Li2BeGeSe4 [I-4] / r2SCAN / electron effective mass in the ab plane 0.94 m₀ / electron effective mass along the c axis 0.60 m₀
PdNi$_{2}$Zn [No. 123] / PBEsol / second-order elastic constant C$_{12}$ 180.8 GPa / second-order elastic constant C$_{13}$ 159.0 GPa / second-order elastic constant C$_{33}$ 240.9 GPa / second-order elastic constant C$_{44}$ 100.1 GPa / max. atomic spin moment m$_{s}$ 0.493 Bohr magnetons / VRH Poisson's ratio 0.344
Fe4CoAl2 [R-3m], (11-20) surface / r2SCAN / work function φ 4.74 eV
CdSe/Zn$_{0.3125}$Cd$_{0.6875}$Se$_{0.8125}$Te$_{0.1875}$ heterostructure, (001) orientation, at the in-plane lattice constant of Zn$_{0.125}$Cd$_{0.875}$Se / HSE06 with spin–orbit coupling / ΔE$_{c}$ (second layer relative to the first layer) 0.241 eV / ΔE$_{v}$ (first layer relative to the second layer) -0.224 eV / computed band gap of the first layer 1.37 eV / computed band gap of the second layer 1.39 eV
Sr$_{2}$Zn$_{2}$In$_{3}$ [No. 63] / r2SCAN / cell volume per atom 27.2 Å3/atom
Sr2Ni2GeP [P21], (110) surface, no spin / r2SCAN / surface energy γ 0.98 J m-2
Ti$_{3}$Rh$_{4}$Sn [No. 51] / r2SCAN / heat of formation -0.76 eV/atom
CaNiCu4 [P-6m2] / PBEsol / second-order elastic constant C$_{33}$ 230.9 GPa / second-order elastic constant C$_{44}$ 57.88 GPa / VRH Poisson's ratio 0.293
RbKTl$_{2}$I$_{4}$ [No. 10] / HSE06 / computed band gap E$_{g}$ 3.76 eV
Sn3F8 [P21/c], holes / r2SCAN with spin–orbit coupling / S (900 K, doping 1e+18 cm⁻³) 796 μV K⁻¹ / S (900 K, doping 1e+19 cm⁻³) 597 μV K⁻¹ / S (900 K, doping 1e+20 cm⁻³) 399 μV K⁻¹ / S (900 K, doping 1e+21 cm⁻³) 202 μV K⁻¹
AgBr3 [R-3m] / HSE06 / cell parameter a 4.367 Å / c lattice constant 23.81 Å / ρ 4.404 g/cm^3 / avg. NN distance r$_{NN}$ 2.629 Å
natroxalate (Na$_{2}$C$_{2}$O$_{4}$), electrons in the conduction band / HSE06 with spin–orbit coupling / S (900 K, doping 1e+18 cm⁻³) -758 μV K⁻¹ / S (900 K, doping 1e+19 cm⁻³) -559 μV K⁻¹ / S (900 K, doping 1e+20 cm⁻³) -362 μV K⁻¹ / S (900 K, doping 1e+21 cm⁻³) -171 μV K⁻¹
BiGeTe$_{3}$ [No. 162] / r2SCAN+D4 / elastic shear modulus 12 GPa / Young's modulus of elasticity 30 GPa
Y$_{12}$Co$_{6}$Ge [No. 204] / r2SCAN / Fermi-level density of states 0.50 per eV per atom
LaAlH$_{6}$ [No. 166], valence-band holes / HSE06 with spin–orbit coupling / S (600 K, doping 1e+18 cm⁻³) 686 μV K⁻¹ / S (600 K, doping 1e+19 cm⁻³) 488 μV K⁻¹ / S (600 K, doping 1e+20 cm⁻³) 293 μV K⁻¹ / S (600 K, doping 1e+21 cm⁻³) 124 μV K⁻¹
Pd$_{3}$Au$_{3}$Al$_{2}$ [No. 189] / r2SCAN / minimum Pd–Al interatomic distance 2.60 Å / minimum Au–Al interatomic distance 2.70 Å
Sr$_{2}$MnPt$_{3}$Si$_{4}$ [No. 115] / r2SCAN / plasma energy 4.30 eV / Fermi-surface rms average of v$_{F}$ 5.85 ×10⁵ m/s / ρλ 16.0 ×10⁻¹⁶ Ω m² / smallest intraband plasma frequency 2.00 eV / maximum plasma frequency 5.08 eV / ρλ along the most favorable axis 11.5 ×10⁻¹⁶ Ω m²
Ca$_{2}$Pt$_{3}$ [No. 64] / r2SCAN / maximum ρλ over the transport axes 48.2 ×10⁻¹⁶ Ω m²
Nb$_{2}$WRe$_{5}$N$_{12}$ [No. 150] / r2SCAN / ρ 10.76 g/cm^3 / formation energy ΔE$_{cp}$ relative to the most competing phases -12 meV/atom / cohesive energy E$_{c}$ 6.21 eV/atom / Fermi-level density of states 0.32 per eV per atom
Sb$_{2}$Te$_{2}$Se(0001) deposited on Bi$_{2}$GeTe$_{4}$(0001) / r2SCAN+rVV10 with HSE06 band edges / ΔE$_{v}$ (film relative to the substrate) 0.338 eV / ΔE$_{c}$ (film relative to the substrate) 0.201 eV
BiPtGaO$_{6}$ [No. 163] / r2SCAN / threshold photon energy ħω_ib for interband absorption 0.49 eV / total solar absorptance of an opaque surface 72 % / VLT (10 nm film) 72 % / width of the hyperbolic frequency range 0.00 eV / average interband dielectric loss factor ε″ over the 800–2500 nm band 7.9
Ca$_{3}$SnTe$_{4}$ [No. 123] / r2SCAN+rVV10 / calcium phonon band centre 158 cm⁻¹ / tin phonon band centre 72 cm⁻¹ / tellurium phonon band centre 89 cm⁻¹
Sc$_{6}$As$_{5}$S [No. 12] / r2SCAN / electron-phonon interaction constant λ$_{el}$-ph 0.14 / share of the total EPC constant due to the three lowest-frequency phonon branches 5 % / critical temperature for superconductivity 0.00 K / T$_{c}$ (anisotropic) 0.00 K / phonon-enhanced Sommerfeld coefficient 5.9 mJ/(K² mol of formula units) / N(E$_{F}$) for both spins 0.18 per eV per atom
La3NiPt3 [Imm2] / r2SCAN / 5d-projected electron count per Pt site in the occupied bands 9.0 / centre of gravity of the occupied Pt 5d states with respect to the Fermi energy -3.44 eV